DFT results

crystal & symmetry & theory & energy above the convex hull [meV per atom] & E$_{coh}$ [eV per atom] & DOS at the Fermi level [per eV per atom] & bare Sommerfeld coefficient [mJ/(mol K²)] & calculated density [g/cm³] & heat of formation with spin-orbit effects included [eV per atom] \\
\hline
tetragonal In$_{2}$MnCuTe$_{4}$ & No. 121 & r2SCAN+rVV10 & 104 & 3.18 & 0.41 & 7.76 & 5.57 & -0.307 \\
rhombohedral Y$_{8}$GeSi$_{3}$Te$_{4}$ & No. 166 & r2SCAN+rVV10 & 13 & 5.29 & 0.12 & 4.5 & 5.24 & -1.336 \\
La3P2Te & P-3m1 & r2SCAN+rVV10 & 0.0 & 5.61 & 0.26 & 3.72 & 5.68 & -1.900 \\
rhombohedral Ir$_{2}$Y$_{3}$ & No. 148 & DFT (r2SCAN) & 20 & 6.15 & 0.54 & 6.35 & 9.23 & -0.801 \\